At the r²SCAN level, Ca4Ti3O10 (Pbca) shows a ratio of bulk to shear moduli (K/G) of 1.89, a longitudinal sound velocity of 8.53 km s⁻¹, a shear wave velocity of 4.75 km s⁻¹, an average sound velocity of 5.29 km s⁻¹, a Debye temp. of 694 K and a κph,min of 1.9 W m-1 K-1.
At the r²SCAN+rVV10 level, Sc₂BiTe (#57) (remark: metallic, and in good metals electrons carry most of the heat) shows a ratio of bulk to shear moduli (K/G) of 1.65, a longitudinal sound velocity of 4.24 km s⁻¹, a shear wave velocity of 2.46 km s⁻¹, an average sound velocity of 2.73 km s⁻¹, a Debye temp. of 273 K and a κph,min of 0.57 W m-1 K-1.
At the r²SCAN level, TmCuS₂ (#62) shows a ratio of bulk to shear moduli (K/G) of 2.24, a longitudinal sound velocity of 4.59 km s⁻¹, a shear wave velocity of 2.43 km s⁻¹, an average sound velocity of 2.71 km s⁻¹, a Debye temp. of 298 K and a κph,min of 0.71 W m-1 K-1.
At the r²SCAN+rVV10 level, C₆H₈MnN₁₀O₂ (#41) shows a ratio of bulk to shear moduli (K/G) of 2.25, a longitudinal sound velocity of 5.00 km s⁻¹, a shear wave velocity of 2.64 km s⁻¹, an average sound velocity of 2.95 km s⁻¹, a Debye temp. of 417 K and a κph,min of 1.3 W m-1 K-1.